Computed values

## intermetallic Ta₁₄VW (Cmmm)
r2SCAN results
unit cell volume: 565.8 Å³
number of formula units Z: 2
volume per atom: 17.68 Å³

## Hf2N2Se (P-3m1)
PBEsol results
unit cell volume: 73.47 Å³
number of formula units Z: 1
volume per atom: 14.69 Å³